{"formula": "Ru2BiO6", "sg": "P-31m, #162", "case": "neutral Bi self-interstitial, 27-site supercell", "xc": "optPBE-vdW", "density of states N(E) averaged over approximately EF ± 0.4 eV [states/eV per atom]": 0.663}
{"formula": "Co3NiIn12", "sg": "Amm2, #38", "xc": "DFT-PBEsol", "density of states N(E) averaged over approximately EF ± 0.4 eV [states/eV per atom]": 0.454}
{"formula": "RhAuCu2", "sg": "P4/mmm, #123", "case": "neutral Rh antisite on the Au site, 32-site supercell", "xc": "DFT-PBEsol", "density of states N(E) averaged over approximately EF ± 0.4 eV [states/eV per atom]": 1.052}
{"formula": "ZrRuPdGa", "sg": "I-4m2, #119", "case": "neutral Ru antisite on the Ga site, 32-site supercell", "xc": "HISS", "density of states N(E) averaged over approximately EF ± 0.4 eV [states/eV per atom]": 0.278}
{"formula": "ZrMoCN", "sg": "P-6, #174", "xc": "DFT-r2SCAN", "density of states N(E) averaged over approximately EF ± 0.4 eV [states/eV per atom]": 0.439}
{"formula": "W5Si3", "sg": "C2/c", "case": "Zr substituting for W (15-fold site), 1 in 20", "xc": "r²SCAN+SOC", "density of states N(E) averaged over approximately EF ± 0.4 eV [states/eV per atom]": 0.489}
{"formula": "BaSrCa2Pt", "sg": "P4/mmm, #123", "case": "neutral B interstitial, 30-site supercell", "xc": "DFT-PBEsol", "density of states N(E) averaged over approximately EF ± 0.4 eV [states/eV per atom]": 0.827}
{"formula": "KB6", "sg": "Pm-3m, #221", "case": "Cl atom occupying a B lattice site, 1 out of 24", "xc": "DFT-r2SCAN", "density of states N(E) averaged over approximately EF ± 0.4 eV [states/eV per atom]": 0.086}
{"formula": "Ta4MoSi3C8", "sg": "P3m1, #156", "xc": "WC", "density of states N(E) averaged over approximately EF ± 0.4 eV [states/eV per atom]": 0.428}
{"formula": "In3GaN3Sb", "sg": "Cm", "xc": "AM05", "remark": "doubtful", "density of states N(E) averaged over approximately EF ± 0.4 eV [states/eV per atom]": 0.191}
{"formula": "HfZr3Mo6Cr2", "sg": "R3m", "xc": "DFT-r2SCAN", "density of states N(E) averaged over approximately EF ± 0.4 eV [states/eV per atom]": 0.625, "ω_max(Γ) of the simulation cell [cm-1]": 328.9, "alloy formation enthalpy from the R-3m parent compounds Hf2Mo3Cr and Zr2Mo3Cr [meV per atom]": -0.027}
{"formula": "Ga2InNAs2", "sg": "P3m1, #156", "xc": "vdW-DF2", "density of states N(E) averaged over approximately EF ± 0.4 eV [states/eV per atom]": 0.199}
{"formula": "Ir4ZnSn7", "sg": "Amm2, #38", "case": "middle dopant pair", "xc": "DFT-r2SCAN", "density of states N(E) averaged over approximately EF ± 0.4 eV [states/eV per atom]": 0.494}
{"formula": "NbVCu4", "sg": "C2/m", "xc": "DFT-PBEsol", "remark": "doubtful: it relaxed to a cell whose proportions differ from the given one's by over 8%", "density of states N(E) averaged over approximately EF ± 0.4 eV [states/eV per atom]": 0.726, "alloy formation enthalpy from the Immm parent compounds NbCu2 and VCu2 [meV per atom]": 3.911}
{"formula": "Ru5Ni2Sn4", "sg": "P3m1, #156", "xc": "DFT-r2SCAN", "density of states N(E) averaged over approximately EF ± 0.4 eV [states/eV per atom]": 0.652, "electron spin polarization in an energy window around EF [%]": -3.82, "maximum local spin moment [μ_B]": 1.656}
{"formula": "B2 NiMn", "xc": "DFT (LDA)", "density of states N(E) averaged over approximately EF ± 0.4 eV [states/eV per atom]": 0.914, "electron spin polarization in an energy window around EF [%]": -34.04, "maximum local spin moment [μ_B]": 3.372}
{"formula": "Ta2Nb3VN6", "sg": "P-6m2, #187", "xc": "optPBE-vdW", "density of states N(E) averaged over approximately EF ± 0.4 eV [states/eV per atom]": 0.288}
{"formula": "HfMnPd6", "sg": "P4/mmm, #123", "case": "neutral Mn-site vacancy, 32-site supercell", "xc": "DFT-r2SCAN", "density of states N(E) averaged over approximately EF ± 0.4 eV [states/eV per atom]": 0.713, "electron spin polarization in an energy window around EF [%]": -2.11, "M_tot per cell [μ_B]": 14.09, "maximum local spin moment [μ_B]": 4.355}
{"formula": "B5N2SbPAs", "sg": "Cm, #8", "xc": "DFT-r2SCAN", "density of states N(E) averaged over approximately EF ± 0.4 eV [states/eV per atom]": 0.050, "ω_max(Γ) of the simulation cell [cm-1]": 958.7}
{"formula": "LuAg2O4", "sg": "I4_1/a, #88", "case": "lattice parameters set to LuCu2O4 values", "xc": "DFT-r2SCAN", "remark": "doubtful: the cells may be in different spin or electronic states, so their differences needn't come from the stated change", "density of states N(E) averaged over approximately EF ± 0.4 eV [states/eV per atom]": 0.483}
{"formula": "Mn4Ir7Ge6", "sg": "Im-3m, #229", "case": "Ag atom occupying an Ir lattice site (6-fold site), 1 out of 14", "xc": "DFT-HSE06", "remark": "not the ground state", "density of states N(E) averaged over approximately EF ± 0.4 eV [states/eV per atom]": 0.237, "electron spin polarization in an energy window around EF [%]": 30.75, "M_tot per cell [μ_B]": 39.6, "maximum local spin moment [μ_B]": 4.502}
{"formula": "Hf3TiS4Se4", "sg": "P-3m1", "xc": "DFT (LDA)", "density of states N(E) averaged over approximately EF ± 0.4 eV [states/eV per atom]": 0.199}
{"formula": "LaCu2Al3", "sg": "P6/mmm, #191", "case": "Ag atom occupying a Cu lattice site, 1 out of 18", "xc": "DFT (LDA)", "density of states N(E) averaged over approximately EF ± 0.4 eV [states/eV per atom]": 0.339}
{"formula": "C4H6Te4", "sg": "P2_1/c, #14", "xc": "r²SCAN+rVV10", "density of states N(E) averaged over approximately EF ± 0.4 eV [states/eV per atom]": 0.114}
{"formula": "Y6In2C", "sg": "Fm-3m", "case": "P substituting for C, 1 in 4", "xc": "DFT-r2SCAN", "density of states N(E) averaged over approximately EF ± 0.4 eV [states/eV per atom]": 0.692}
{"formula": "Rh2Ga2Ge", "sg": "P-3m1", "case": "Pb substituting for Ga, 1 in 12", "xc": "DFT-HSE06", "density of states N(E) averaged over approximately EF ± 0.4 eV [states/eV per atom]": 0.352}
{"formula": "BaSr2RuSb2O6", "sg": "P3m1", "case": "+2% biaxial strain in the (0001) plane", "xc": "DFT-r2SCAN", "density of states N(E) averaged over approximately EF ± 0.4 eV [states/eV per atom]": 0.309, "E_strained − E_unstrained [meV per atom]": 7.429, "⟨σ∥⟩ (tension positive) [GPa]": 3.750}
{"formula": "RhPtGa4", "sg": "P4/mmm, #123", "xc": "DFT (LDA)", "density of states N(E) averaged over approximately EF ± 0.4 eV [states/eV per atom]": 0.451}
{"formula": "Ag4Cu3", "sg": "I4mm, #107", "case": "neutral O interstitial, 35-site supercell", "xc": "HSE03", "density of states N(E) averaged over approximately EF ± 0.4 eV [states/eV per atom]": 0.218}
{"formula": "FeCoPd2P2", "sg": "P-4m2, #115", "case": "Ag atom occupying a Pd lattice site, 1 out of 8", "xc": "DFT-HSE06", "density of states N(E) averaged over approximately EF ± 0.4 eV [states/eV per atom]": 0.289}
{"formula": "TaTi2Mo9", "sg": "Immm, #71", "xc": "r²SCAN+SOC", "density of states N(E) averaged over approximately EF ± 0.4 eV [states/eV per atom]": 0.674, "alloy formation enthalpy from the Fm-3m parent compounds TaMo3 and TiMo3 [meV per atom]": -3.319}
{"formula": "ordered Hf0.5Zr0.5TiIr", "sg": "Imm2, #44", "case": "periodic 1/1 multilayer", "xc": "DFT-r2SCAN", "density of states N(E) averaged over approximately EF ± 0.4 eV [states/eV per atom]": 0.685}